First-principles data

Within DFT (r2SCAN), rhombohedral bismuth(III) oxide (Bi2O3) [No. 167] (remark: doubtful) is found to have a conventional cell volume (hexagonal axes, 30 atoms) of 484.8 Å³.
tetragonal AgCdAlTe3 [No. 122] was studied in r²SCAN+rVV10, where its conventional cell volume (48 atoms) equals 1518 Å³.
orthorhombic TiGe2O6 [No. 21] was studied in DFT (r2SCAN), where its conventional cell volume (18 atoms) equals 322.9 Å³.
tetragonal Zr3NbN4 [No. 139] was studied in DFT (r2SCAN), where its conventional cell volume equals 187.4 Å³ and its number of formula units Z equals 2.
Within MACE-MPA-0 (machine-learned potential), L12 Pd3Ag is found to have a conventional cell volume of 63.94 Å³ and a number of formula units Z of 1.
Within hybrid DFT (HSE06), monoclinic Zr6CN4O [No. 5] is found to have a conventional cell volume (24 atoms) of 290.2 Å³.
cubic BeHg3S4 [No. 215] was studied in SOGGA, where its conventional cell volume equals 174.2 Å³ and its number of formula units Z equals 1.
anatase titania was studied in DFT-PBE, where its conventional cell volume (Z = 4) equals 140.6 Å³.